{"formula": "Rb₂AgNbSe₄", "sg": "Fddd", "xc": "r2SCAN meta-GGA", "ΔHf [eV atom⁻¹]": -1.11}
{"formula": "PdAg₄Zn₁₅", "sg": "P4/mmm", "xc": "r2SCAN meta-GGA", "plasma frequency ωp [eV]": 8.08, "RMS Fermi velocity [×10⁵ m/s]": 13.0, "electrical resistivity times electron MFP [×10⁻¹⁶ Ω m²]": 10.3, "minimum unscreened plasma frequency [eV]": 7.91, "largest principal plasma frequency [eV]": 8.17, "resistivity × MFP along the best axis [×10⁻¹⁶ Ω m²]": 10.0}
{"formula": "NaCaBiCl₆", "sg": "P-31c", "xc": "r2SCAN+rVV10", "principal EFG component Vzz at the Na site [×10²¹ V/m²]": 0.109, "asymmetry parameter of the electric field gradient at Na": 0.00, "size of the Na NMR quadrupolar coupling CQ [MHz]": 0.274, "max. NQR freq. (Na) [MHz]": 0.137, "principal EFG component Vzz at the Ca site [×10²¹ V/m²]": 0.62, "asymmetry parameter of the electric field gradient at Ca": 0.00}
{"formula": "ErGa₂", "sg": "P6/mmm", "xc": "r2SCAN meta-GGA", "remark": "metallic, and in good metals electrons carry most of the heat", "B/G ratio": 1.37, "longitudinal sound velocity [km/s]": 4.47, "shear wave velocity [km/s]": 2.72, "Debye velocity [km/s]": 3.01, "TD [K]": 329, "minimal lattice thermal conductivity (k_min) [W/mK]": 0.74}
{"formula": "In₃GaSe₃S", "sg": "R3m", "case": "+3.6% shear, axes [11-20] and [0001]", "xc": "DFT-LDA", "computed VBM–CBM gap [eV]": 0.33}
{"formula": "CaYTeSe", "sg": "R3m", "xc": "r2SCAN+rVV10", "asymmetry parameter of the electric field gradient at Se": 0.00}
{"formula": "RuSbO₄", "sg": "I4₁md", "case": "at T = 600 K", "xc": "r2SCAN meta-GGA", "median phonon mean free path for heat conduction [nm]": 45, "median group velocity of heat-carrying phonons [km/s]": 3.8, "thermal-conductivity-weighted median phonon lifetime [ps]": 10}
{"formula": "cobalt dioxide", "sg": "I4/m", "xc": "HSE06 hybrid DFT", "computed lowest direct bandgap [eV]": 1.93}
{"formula": "FeGaF₆", "sg": "R-3", "xc": "r2SCAN+U", "G [GPa]": 43.9, "Young's modulus E [GPa]": 92.2, "Poisson's ratio (μ)": 0.05, "crystal density [g/cc]": 4.12, "hydrostatic bulk modulus [GPa]": 27.9, "elastic anisotropy index Aᵁ": 3.0}
{"formula": "Ca₂HfS₄", "sg": "Cmmm", "case": "free carriers (electrons)", "xc": "r2SCAN with spin–orbit coupling", "Seebeck coefficient at 600 K and a carrier concentration of 1e+18 cm⁻³ [uV/K]": -599, "Seebeck coefficient at 600 K and a carrier concentration of 1e+19 cm⁻³ [uV/K]": -403, "Seebeck coefficient at 600 K and a carrier concentration of 1e+20 cm⁻³ [uV/K]": -220, "Seebeck coefficient at 600 K and a carrier concentration of 1e+21 cm⁻³ [uV/K]": -87}
{"formula": "NbMoGe₄", "sg": "C2/m", "xc": "PET-MAD-S 1.6 (machine-learned potential)", "VRH shear modulus G [GPa]": 134.4, "Young's modulus (Voigt–Reuss–Hill average) [GPa]": 307.2, "ν (Hill average)": 0.143, "polycrystalline longitudinal sound velocity [km/s]": 6.160, "transverse sound velocity vt of the polycrystalline aggregate [km/s]": 3.977, "Debye temperature derived from elastic moduli [K]": 520.0}
{"formula": "RbCuPu2Se4", "sg": "Cmcm", "xc": "r2SCAN+rVV10", "magnetic moment per atom [μB per atom]": 0.00}
{"formula": "Au₂Co₂TeO₆", "sg": "C2/m", "case": "(010) plane strained biaxially by +4.5%", "xc": "LDA+U", "magnetic moment per atom [μB per atom]": 0.54}
{"formula": "TaWCoAl₆", "sg": "P2", "xc": "r2SCAN meta-GGA", "lattice constant a [Å]": 4.779, "unit-cell edge length b [Å]": 6.682, "lattice parameter c [Å]": 4.812, "crystal density [g/cc]": 7.255, "nearest-neighbor distance averaged over all atoms [Å]": 2.552, "lattice angle β of the conventional cell [degrees]": 119.3}
{"formula": "Pd₃GaSn₂", "sg": "Cmcm", "xc": "r2SCAN meta-GGA", "average QTAIM charge of Pd [e]": -0.60, "average QTAIM charge of Ga [e]": 0.56, "average QTAIM charge of Sn [e]": 0.63}
{"formula": "ordered Mg₀.₅Zn₀.₅Se", "sg": "I-42d", "case": "Al-for-Mg substitution, growth conditions most conducive to defect formation", "xc": "r2SCAN+rVV10 with HSE06 band edges", "formation energy with the Fermi level at midgap [eV]": -0.33}
{"formula": "ordered Hf₀.₅Ti₀.₅Ni", "sg": "R-3m", "xc": "r2SCAN meta-GGA", "cell volume per atom [Å3/atom]": 15.0}
{"formula": "ScPtGaAl", "sg": "C2/m", "xc": "r2SCAN meta-GGA", "B0 [GPa]": 127}
{"formula": "γ0-lithium magnesium orthosilicate", "xc": "r2SCAN meta-GGA", "vib. free energy (50 K) [meV per atom]": 87, "vib. free energy (100 K) [meV per atom]": 87, "vib. free energy (200 K) [meV per atom]": 82, "vib. free energy (298 K) [meV per atom]": 71, "vib. free energy (600 K) [meV per atom]": 6, "vib. free energy (1000 K) [meV per atom]": -133}
{"formula": "Sc₃GaO₆", "sg": "R-3", "case": "Ni-for-Sc substitution", "xc": "r2SCAN with HSE06 band edges", "(0/-) thermodynamic transition level above the valence band edge [eV]": 1.95, "(0/-) thermodynamic transition level below the conduction band edge [eV]": 4.31, "(-/2-) thermodynamic transition level above the valence band edge [eV]": 5.15, "(-/2-) thermodynamic transition level below the conduction band edge [eV]": 1.11, "(2-/3-) thermodynamic transition level above the valence band edge [eV]": 5.78, "(2-/3-) thermodynamic transition level below the conduction band edge [eV]": 0.48}
{"formula": "MgZnSiS₄", "sg": "Imma", "xc": "r2SCAN meta-GGA", "computed VBM–CBM gap [eV]": 1.16}
{"formula": "ZrSe₂S", "sg": "P2₁/m", "xc": "r2SCAN+rVV10", "cell volume per atom [Å3/atom]": 22.8}
{"formula": "carbon dioxide", "sg": "Pnma", "xc": "MACE-MPA-0+D3(BJ) (machine-learned potential)", "remark": "doubtful: it relaxed to a cell whose proportions differ from the given one's by over 8%", "ΔHf [eV atom⁻¹]": -1.51}
{"formula": "Na₂BiAuCl₆", "sg": "P1", "xc": "r2SCAN+rVV10", "computed lowest direct bandgap [eV]": 3.65, "computed band gap with SOC [eV]": 2.51}